When rhombohedral MgCd₄Se₂Te₃ (R3m) is calculated with HSE06, the unit cell volume (hexagonal axes) is 971.8 Å³ and the number of formula units Z is 3.
When tetragonal BaCu₂Te₂ (I4/mmm) is calculated with r2SCAN+rVV10, the unit cell volume is 253.6 Å³ and the number of formula units Z is 2.
We ran HSE06 on tetragonal LuBiO₄ (I4₁/amd) and found that its unit cell volume (24 atoms) is 361.3 Å³ and its volume per atom is 15.05 Å³.
When orthorhombic Ir₃Ni₃Cd₂ (Pmmm) is calculated with MACE-MPA-0 (machine-learned potential), the unit cell volume is 115.0 Å³, the number of formula units Z is 1 and the volume per atom is 14.38 Å³.
When Ag2Cu4Pt (Imm2) is calculated with PET-OMAD-S (machine-learned potential), the unit cell volume is 188.5 Å³ and the number of atoms in the cell is 14.
When TlIn2Ga2O6(AsO4) (R-3) is calculated with r2SCAN+rVV10, the unit cell volume (hexagonal axes, Z = 6) is 1130 Å³.
We ran PET-OMat-S (machine-learned potential) on tetragonal Mn₂C (I4/mcm) and found that its unit cell volume (12 atoms) is 102.8 Å³.
When monoclinic Sr₆S₅ (C2/m) is calculated with N12, the unit cell volume is 640.0 Å³ and the number of formula units Z is 2.